DFT results

| formula | functional | remark | vibrational entropy at 300 K [k_B per atom] | zero-point vibrational energy [meV/atom] |
|---|---|---|---|---|
| amorphous aluminum silicon hafnium zirconium oxide (Si/(Al+Si+Hf+Zr) = 0.16, Hf/(Al+Si+Hf+Zr) = 0.1, Zr/(Al+Si+Hf+Zr) = 0.09) | r²SCAN+rVV10 | a learned potential made the glass | 1.74 | 88.8 |
| amorphous Si84C16 at 2.512 g/cm³ | r²SCAN+rVV10 | a learned potential made the glass | 2.09 | 71.1 |
| amorphous Se-Ge-Sn (21 at.% Ge and 12 at.% Sn, balance Se) | r²SCAN+rVV10 | a learned potential made the glass | 4.94 | 26.9 |
| amorphous SiC0.163 (2.503 g/cc) | r²SCAN+rVV10 | a learned potential made the glass | 2.16 | 69.0 |
| amorphous SiZrBON (28.8 at.% Si, 3.6 at.% Zr, 3.2 at.% B, 54.1 at.% O and 10.3 at.% N) | r²SCAN+rVV10 | a learned potential made the glass | 1.66 | 104 |
| Fe-Co-Nb glass (36 at.% Co and 13 at.% Nb, balance Fe) | r2SCAN | a learned potential made the glass; some cells are partly ordered | 3.66 | 35.5 |
| amorphous Te-Ge-Sb (24 at.% Ge and 8 at.% Sb, balance Te) | r²SCAN+rVV10 | a learned potential made the glass | 5.80 | 19.4 |
| amorphous Si-doped HfO2 (7 cation % Si) | r²SCAN+rVV10 | a learned potential made the glass | 2.42 | 69.9 |